Calculated properties

According to r2SCAN+U, NiMnO₂(OH) (Cmc2₁) (at a temperature of 300 K) has an a-axis lattice thermal conductivity of 36 W m-1 K-1, a κL along b of 12 W m-1 K-1 and a LTC along the c-axis of 14 W m-1 K-1.